Within DFT (r2SCAN), PrPdTl in P-62m is found to have a unit cell volume of 215.6 Å³ and a number of formula units Z of 3.